Simulation summary

crystal & symmetry & measured & theory & remark & formation energy from the elements [eV/atom] \\
\hline
Sc$_7$Zr$_2$S$_{11}$ & C2/m & - & r2SCAN+rVV10 & - & -2.14 \\
Ca2Pd2Ga & C2/c & - & r2SCAN meta-GGA & - & -0.80 \\
In & I4/mmm & - & r2SCAN meta-GGA & - & 0.00 \\
TiS3 & P21/m & - & revPBE & - & -0.91 \\
BiFe$_2$AlO$_6$ & P4/mmm & - & r2SCAN meta-GGA & - & -1.15 \\
Ni$_6$PtCu$_2$ & C2/m & - & r2SCAN meta-GGA & - & 0.00 \\
C12H20OS4 & P-1 & - & r2SCAN+rVV10 & - & -0.10 \\
K$_2$CaTiSe$_4$ & P2/m & - & r2SCAN meta-GGA & - & -1.59 \\
CaCl2-type CaBr$_2$ & Pnnm & formation enthalpy = -682.8 kJ/mol & MS2 & - & -2.15 \\
Sc$_3$InSn$_2$ & C2/c & - & r2SCAN meta-GGA & - & -0.56 \\
Ge3Si3C2 & Pmm2 & - & DFT (PBEsol) & - & 0.39 \\
HfRhIrSn & F-43m & - & r2SCAN meta-GGA & - & -0.71 \\
MgB$_4$ & Pnma & formation enthalpy = -105.02 kJ/mol (powder, 298.15 K, equilibrium pressure) & RPBE & - & -0.14 \\
Nb$_2$PtTe$_6$ & C2/m & - & optB86b-vdW & - & -0.39 \\
Pb$_3$Mn$_5$S$_8$ & P3m1 & - & DFT (PBEsol) & not the ground state & -0.34 \\
Ba$_3$Pd$_6$In$_5$ & Immm & - & r2SCAN meta-GGA & - & -0.65 \\
La4Ag2InGa & R-3m & - & DFT (PBEsol) & - & -0.38 \\
IrPO$_4$ & I4$_1$md & - & r2SCAN+rVV10 & doubtful: it includes the strain energy of another functional's geometry & -1.37 \\
RbMnCl$_2$F & P4/mmm & - & r2SCAN+U & - & -2.29 \\
La$_4$NiRu$_2$ & Fdd2 & - & r2SCAN meta-GGA & - & -0.22 \\
TiB & Pnma & formation enthalpy = -160.25 kJ/mol, or -0.83044 eV/atom (298 K) & r2SCAN meta-GGA & - & -0.89 \\
tetragonal La$_2$CoO$_4$ & I4/mmm & - & r2SCAN meta-GGA & - & -2.94 \\
W2Al2S7O & Imm2 & - & AM05 & - & -0.75 \\
Rb$_4$Y$_3$PuO$_8$ & R-3m & - & r2SCAN+U & - & -2.95 \\
ordered Sr$_{0.5}$Ca$_{0.5}$ScPO & Pm & - & N12 & - & -1.98 \\
Sn$_2$AsTe & P-3m1 & - & r2SCAN+rVV10 & - & -0.14 \\
Sr$_4$Zn$_3$F$_{14}$ & P-62m & - & r2SCAN meta-GGA & - & -3.53 \\
SrHgSn2 & Cmcm & - & DFT (PBEsol) & - & -0.43 \\
MoAg2 & Immm & - & HSE06 hybrid DFT & doubtful: it includes the strain energy of another functional's geometry & 0.73 \\
TiTa$_2$Sb & P4$_2$/mmc & - & HSE06 hybrid DFT & - & -0.27 \\
ordered Ba$_{0.5}$Sr$_{0.5}$O & P-3m1 & - & r2SCAN meta-GGA & - & -2.80 \\
IrB & P6$_3$/mmc & - & r2SCAN meta-GGA & - & -0.22 \\